Calculated properties

## ordered Al0.25In0.75O (space group Amm2)
r²SCAN results
cell volume V: 267.8 Å³
number of atoms in the cell: 16

## Sr3PbS4 (space group P4/mmm)
r²SCAN results
cell volume V (Z = 1): 219.0 Å³
volume per atom: 27.37 Å³